Computed values

PBEsol run on AlAsC₂Ta₄ (P6̄m2) finished: bulk modulus B_0 = 214 GPa
r2SCAN with HSE06 band edges run on double perovskite La₂O₆TiZn, Li_Zn, in the growth limit that most favours this defect finished: formation energy ΔE_f with the Fermi level at the center of the bandgap = -0.67 eV